Simulation summary

Crystal	Space group	System	Functional	Result	experiment
NaBe6Br13	R-3	-	HSE	calculated least direct gap 4.34 eV	-
PaNpO6	I4/mmm	-	r²SCAN	calculated least direct gap 1.01 eV; calculated band gap with spin-orbit coupling 0.57 eV	-
Cs3Ag2PuCl8	C2/m	-	HSE	calculated least direct gap 3.51 eV	-
BaZn2(BO3)2	P2_12_12_1	-	HSE	calculated least direct gap 5.31 eV; calculated band gap with spin-orbit coupling 5.20 eV	-
RbTlMo2O8	P-3m1	-	HSE	calculated least direct gap 4.72 eV; calculated band gap with spin-orbit coupling 4.73 eV; calculated least direct gap with spin-orbit coupling 4.73 eV	-
ABW-type CsZnPO4	P2_1/c	-	HSE	calculated least direct gap 5.98 eV; calculated band gap with spin-orbit coupling 5.98 eV	-
Bi2Sc3SbO12	P-1	-	HSE	calculated least direct gap 2.57 eV; calculated band gap with spin-orbit coupling 2.59 eV	-
YAgOS	Pcca	-	HSE	calculated least direct gap 3.25 eV; calculated band gap with spin-orbit coupling 3.22 eV	-
RbCdFe2Br8	C2/m	-	HSE	calculated least direct gap 0.69 eV	-
C10H11BrN4	P-1	-	HSE	calculated least direct gap 4.41 eV; calculated band gap with spin-orbit coupling 4.31 eV	-
LaBi3Mn8O20	Pm	-	HSE	calculated least direct gap 2.58 eV; calculated band gap with spin-orbit coupling 2.49 eV	-
CsPtWO6	Imma	-	HSE	calculated least direct gap 0.19 eV	-
K3Cu3Ta2Se8	C2/c	-	HSE	calculated least direct gap 2.82 eV; calculated band gap with spin-orbit coupling 2.67 eV; calculated least direct gap with spin-orbit coupling 2.78 eV	-
CaSc2PaS6	R3	-	HSE	calculated least direct gap 2.12 eV	-
SrCe(PO4)2	C2/m	-	HSE	calculated least direct gap 3.10 eV; calculated band gap with spin-orbit coupling 3.02 eV	-
SrV(AsO4)2	C2/m	-	HSE	calculated least direct gap 3.27 eV	-
Ti3GeO8	Immm	-	HSE	calculated least direct gap 3.08 eV; calculated band gap with spin-orbit coupling 3.08 eV	-
Rb3NaIrO4	C2/c	-	HSE	calculated least direct gap 2.54 eV	-
CuP4S3I	Cmce	-	HSE	calculated least direct gap 2.48 eV; calculated band gap with spin-orbit coupling 2.37 eV; calculated least direct gap with spin-orbit coupling 2.39 eV	-
Pt2ZrO6	P-31m	-	HSE	calculated least direct gap 3.25 eV; calculated band gap with spin-orbit coupling 3.03 eV; calculated least direct gap with spin-orbit coupling 3.03 eV	-
Mg2Sc2O5	C2/c	-	r²SCAN	calculated least direct gap 4.44 eV	-
C12H10Br2CdN4S2	C2/c	-	HSE	calculated least direct gap 2.22 eV; calculated band gap with spin-orbit coupling 2.16 eV	-
YSc2PuO8	Cmmm	-	HSE	calculated least direct gap 2.71 eV	-
Ag8GeS6	Pna2_1	at the r²SCAN equilibrium geometry	DD-r2SCANH with spin-orbit coupling	calculated least direct gap 1.68 eV	band gap 1.39 eV (single crystal, photocurrent quantum yield spectra)